Simulation summary

## orthorhombic WP
PET-MAD-S 1.6 (machine-learned potential) results
cell volume V: 116.3 Å³
number of formula units Z: 4

## ordered Ga0.5Al0.5Se0.5S0.5 (P3m1)
PBEsol+D3(BJ) results
cell volume V: 87.79 Å³
number of atoms in the cell: 4

## Ce1 Cu2 Sn2 (P4/nmm)
r2SCAN results
conventional cell volume (Z = 2): 211.2 Å³

## Na6 O1 Te2 (P-3m1)
r2SCAN results
cell volume V (Z = 1): 209.0 Å³

## Pd1 Sn1 U1 (P6_3/mmc)
HSE06 results
unit cell volume: 124.4 Å³
number of atoms in the cell: 6
volume per atom: 20.73 Å³

## ordered Ba0.5Sr0.5ThV2O6 (Pm)
r2SCAN results
cell volume V: 243.6 Å³
number of atoms in the cell: 20

## rock-salt HfC (Fm-3m)
PBE results
volume of the conventional unit cell (Z = 4): 100.7 Å³

## Cd1 P4 S1 Tl4 (R3m)
HSE06 results
unit cell volume (hexagonal axes, Z = 3): 811.1 Å³
volume per atom: 27.04 Å³

## Mg1 Pd2 Zr1 (Fm-3m)
TM results
unit cell volume (Z = 4): 273.7 Å³

## Cs2 Hf1 K2 S4 (C222)
r2SCAN results
conventional cell volume: 810.8 Å³
number of formula units Z: 2

## Bi1 Nb1 Ti2 (P4/mmm)
HSE12s results
cell volume V: 74.47 Å³
number of atoms in the cell: 4
volume per atom: 18.62 Å³

## Ir1 K1 Na1 O4 (C2/c)
r²SCAN+rVV10 results
volume of the conventional unit cell: 407.1 Å³
number of formula units Z: 4

## Br7 Rb1 Sc2 (Cmmm)
PET-MAD-S 1.6 (machine-learned potential) results
unit cell volume (Z = 2): 635.3 Å³

## Al1 La1 Mg1 Pt1 (Cmc2_1)
r2SCAN results
unit cell volume: 350.1 Å³
number of atoms in the cell: 16
volume per atom: 21.88 Å³

## Dy1 Ga3 Ni2 (P6/mmm)
r2SCAN results
cell volume: 276.7 Å³
number of formula units Z: 3

## Cu1 La1 S1 Te1 (P2_1/c)
PET-MAD-S 1.6+D3(BJ) (machine-learned potential) results
cell volume: 372.0 Å³
number of atoms in the cell: 16

## Al1 Nb3 Sn1 W3 (R3)
optB86b-vdW results
unit-cell volume (hexagonal axes): 407.1 Å³
number of atoms in the cell: 24

## Cu5 Hf1 Sc4 (P4/mmm)
r2SCAN results
cell volume (Z = 1): 169.4 Å³

## Cu1 Nb4 (Fmmm)
PBEsol results
cell volume V: 327.7 Å³
number of formula units Z: 4

## Ba2 Na1 O5 V1 (I4cm)
r2SCAN results
volume of the conventional unit cell (Z = 4): 623.5 Å³

## KGd2Ru8Si4As4 (P4/mmm)
r2SCAN results
unit-cell volume: 389.1 Å³
number of atoms in the cell: 19
volume per atom: 20.48 Å³

## Rh3Pt7 (C2/m)
r2SCAN results
unit cell volume: 296.3 Å³
number of formula units Z: 2
volume per atom: 14.82 Å³

## Ge1 Pt1 Si1 Zr2 (I4/m)
PET-OMat-S (machine-learned potential) results
unit cell volume (40 atoms): 699.7 Å³
volume per atom: 17.49 Å³

## Ge1 Si7 (Cm)
PBE results
volume of the unit cell: 334.0 Å³
number of formula units Z: 2